We ran r2SCAN+rVV10 on Zr2SbSe2 (space group R-3m) and found that its volume per atom is 25.5 Å³ per atom.